Simulation summary

r2SCAN+rVV10 with HSE06 band edges gives a Nb2CS2 contact to single-layer TiS3 (remark: this method failed a lab check: a barrier's change between two contacts, against spectra) an E_c − E_F at the interface of 0.867 eV and an E_F − E_v at the interface of 0.248 eV.
r2SCAN meta-GGA gives Pt2AuZn5 [I4/mmm, No. 139] an electronic density of states N(E_F) with SO coupling of 0.30 per eV per atom.
r2SCAN meta-GGA predicts that SrYAuSe3 [Cmcm] has a calculated energy gap of 1.57 eV.
HSE06 with spin–orbit coupling gives Ag2In2TeSe3 [C2, No. 5] an intrinsic Seebeck coefficient at 600 K of -538 uV/K and an intrinsic Seebeck coefficient at 900 K of -367 uV/K.
N12-SX gives Al2Si2O7 [P21/c] a CBM effective mass of 0.47 m0.
r2SCAN+rVV10 gives TiSe2 [R-3m, No. 166] a titanium 3d occupation number per atom of 2.7, a centroid of the occupied Ti 3d PDOS (E_F = 0) of -2.99 eV, a selenium 4p occupation number per atom of 4.5 and a centroid of the occupied Se 4p PDOS (E_F = 0) of -2.97 eV.
r2SCAN meta-GGA predicts that BaCu(SeO4)2 [P-1, No. 2] has a m_h* (17° from b) of 15 m0 and a valence-band hole effective mass at an angle of 17° to a of 27 m0.
r2SCAN meta-GGA predicts that KMnTiS3 [P-1, No. 2] has a calculated minimum direct energy gap of 0.37 eV.
HSE06 hybrid DFT predicts that a neutral V_O center in SnSiO3 [R-3, No. 148] (30-atom simulation cell, with respect to the elemental phases) (remark: doubtful: it includes the strain energy of another functional's geometry) has an energy of formation of 5.65 eV.
r2SCAN meta-GGA predicts that Eu(OH)At [Pnma, No. 62] has a convex hull distance ΔE_hull of 0.0 meV atom⁻¹, a density ρ of 6.88 g/cm3 and an E_form (SOC) of -1.821 eV per atom.
r2SCAN shifted to the HSE06 gap gives Ca2YVO6 [P2_1/c, No. 14] an optical absorption edge at 1 μm⁻¹ (direct transitions only) of 3.34 eV, a calculated energy difference ΔE (absorption onset minus band gap) of 0.13 eV, an optical absorption edge at 10 μm⁻¹ (direct transitions only) of 3.43 eV, a direct contribution to the absorption coefficient at 589 nm of 0.00 per μm and an ideal solar cell efficiency η (thickness L = 0.5 μm, direct absorption) of 2.1 %.
HSE06 hybrid DFT gives CsCuS [Cmcm] a calculated minimum direct energy gap of 2.62 eV and a calculated energy gap including spin-orbit interaction of 2.61 eV.